{"formula": "CaLaS2", "sg": "P4/mmm", "xc": "DFT (PBEsol)", "unit cell volume [Å³]": 94.27, "number of atoms in the cell": 4}
{"formula": "Rb3NbO8", "sg": "I-42m", "xc": "MACE-MPA-0 (machine-learned potential)", "unit cell volume (Z = 2) [Å³]": 425.3}
{"formula": "Sc2Al3BN6", "sg": "Cm", "xc": "PET-OMAD-S+D3(BJ) (machine-learned potential)", "cell volume (24 atoms) [Å³]": 251.4}
{"formula": "Pd2S", "sg": "Pmna", "xc": "r2SCAN+rVV10", "unit cell volume [Å³]": 195.6, "number of atoms in the cell": 12, "volume per atom [Å³]": 16.30}
{"formula": "YFeB2", "sg": "Pnma", "xc": "DFT (r2SCAN)", "volume of the unit cell [Å³]": 189.1, "number of atoms in the cell": 16}
{"formula": "Hf2RuPdP2", "sg": "P-4m2", "xc": "TPSS", "unit cell volume [Å³]": 106.1, "number of formula units Z": 1}
{"formula": "BaAg3F6", "sg": "Cmmm", "xc": "DFT (r2SCAN)", "unit-cell volume [Å³]": 362.8, "number of atoms in the cell": 20}
{"formula": "La2RuFeSi4", "sg": "Amm2", "xc": "DFT (r2SCAN)", "cell volume V [Å³]": 298.4, "number of formula units Z": 2}
{"formula": "BiSbSe2Te", "sg": "P21/m", "xc": "rVV10", "unit cell volume [Å³]": 311.2, "number of formula units Z": 2}
{"formula": "LiNa7O4", "sg": "C2/m", "xc": "DFT (PBEsol)", "cell volume [Å³]": 364.4, "number of formula units Z": 2, "volume per atom [Å³]": 15.19}
{"formula": "LaNi4Rh", "sg": "Cmmm", "xc": "DFT (r2SCAN)", "unit cell volume [Å³]": 176.2, "number of atoms in the cell": 12}
{"formula": "BaCa2Ag3O6", "sg": "C2/m", "xc": "DFT (r2SCAN)", "unit-cell volume (24 atoms) [Å³]": 350.1}
{"formula": "D023 MgAg3", "sg": "I4/mmm", "xc": "DFT (r2SCAN)", "unit cell volume (16 atoms) [Å³]": 278.7}
{"formula": "Cs3TaTe4", "sg": "I-43m", "xc": "DFT (PBE)", "unit cell volume (Z = 2) [Å³]": 811.7, "volume per atom [Å³]": 50.73}
{"formula": "MnIrZn4", "sg": "Immm", "xc": "DFT (r2SCAN)", "remark": "not the ground state", "unit-cell volume [Å³]": 164.9, "number of formula units Z": 2}
{"formula": "zinc-blende ZnSe", "sg": "F-43m", "xc": "BLYP+D3(BJ)", "unit-cell volume [Å³]": 184.8, "number of atoms in the cell": 8}
{"formula": "BaCu2VS4", "sg": "I222", "xc": "DFT (r2SCAN)", "volume of the conventional unit cell [Å³]": 364.3, "number of formula units Z": 2}
{"formula": "In5GaAs3P3", "sg": "P3m1", "xc": "DFT (PBEsol)", "cell volume V [Å³]": 310.7, "number of atoms in the cell": 12}
{"formula": "Li3Cr2Zn3", "sg": "P4mm", "xc": "DFT (PBE)", "unit cell volume [Å³]": 126.5, "number of formula units Z": 1}
{"formula": "NiSbP", "sg": "Cc", "xc": "DFT (r2SCAN)", "volume of the unit cell [Å³]": 226.9, "number of formula units Z": 4}
{"formula": "TiV5W3Ag", "sg": "Cmme", "xc": "DFT (r2SCAN)", "cell volume V [Å³]": 590.4, "number of formula units Z": 4}
{"formula": "Cu2ZnGeSe2Te2", "sg": "Fmm2", "xc": "PET-MAD-S 1.6 (machine-learned potential)", "unit-cell volume [Å³]": 783.3, "number of atoms in the cell": 32, "volume per atom [Å³]": 24.48}
{"formula": "RbKC2O2", "sg": "Cmcm", "xc": "DFT (PBEsol)", "cell volume V [Å³]": 409.1, "number of formula units Z": 4}
{"formula": "Cd2P3Cl", "sg": "C2/c", "xc": "DFT (PBE)", "cell volume V [Å³]": 557.7, "number of atoms in the cell": 24, "volume per atom [Å³]": 23.24}
{"formula": "AcBrF2", "sg": "R-3m", "xc": "r2SCAN+rVV10", "unit cell volume (hexagonal axes) [Å³]": 520.8, "number of atoms in the cell": 24}
{"formula": "SrCaCu2O4", "sg": "P4/mmm", "xc": "MACE-MPA-0 (machine-learned potential)", "conventional cell volume [Å³]": 102.7, "number of formula units Z": 1}
{"formula": "SrPtGe3", "sg": "I4mm", "xc": "DFT (r2SCAN)", "cell volume V (Z = 2) [Å³]": 205.9}
{"formula": "Ta4SiCN2", "sg": "Pmm2", "xc": "DFT (r2SCAN)", "cell volume V (8 atoms) [Å³]": 99.52, "volume per atom [Å³]": 12.44}
{"formula": "MgIrGe", "sg": "Pnma", "xc": "DFT (PBEsol)", "volume of the unit cell [Å³]": 194.5, "number of atoms in the cell": 12}
{"formula": "Gd2Rh6BC", "sg": "Fm-3m", "xc": "MS1", "unit-cell volume (Z = 4) [Å³]": 579.3}
{"formula": "cubic antiperovskite Sr3SiO", "xc": "r2SCAN+rVV10", "unit-cell volume [Å³]": 126.1, "number of atoms in the cell": 5}
{"formula": "NaYW2O8", "sg": "I-4", "xc": "DFT (r2SCAN)", "cell volume V (24 atoms) [Å³]": 302.9}